wurtzite cadmium selenide, at the r2SCAN+rVV10 geometry by r2SCAN+rVV10 with independent particles and r2SCAN+rVV10's gap, where absorption reaches 1 per μm -> calculated optical gap 1.15 eV; vs measured: band gap = 1.7 eV (hexagonal)
BiErO9W2 [Pnma], structure relaxed at the r²SCAN level by G0W0 and the Bethe-Salpeter equation, for the lowest exciton, which may be dark or indirect (remark: 4f levels left out) -> calculated optical gap 4.13 eV